crystal  functional  remark  result
Ir(111) on a Nb(111) substrate  r2SCAN+rVV10  -  ideal work of separation (W_sep) 4.96 J m⁻²; shortest interfacial contact distance 2.50 Å; junction contact potential 1.72 eV
Nb(110) on CeO2(110) (fluorite structure)  r2SCAN+rVV10  this method failed its lab check  separation work 2.61 J m⁻²; adhesion energy Wad (capped at twice the metal's surface energy) 2.61 J m⁻²; wetting angle 87 °
NbSe2(0001) on a Ba4Sb2O(101) substrate  r2SCAN+rVV10  this method failed a lab check: work of separation  ideal work of separation (W_sep) 0.927 J m⁻²
I4/mmm Y2BiO2(103) on P42/mnm IrO2(110)  r2SCAN+rVV10  -  ideal work of separation (W_sep) 2.35 J m⁻²; shortest interfacial contact distance 2.04 Å; junction contact potential -2.15 eV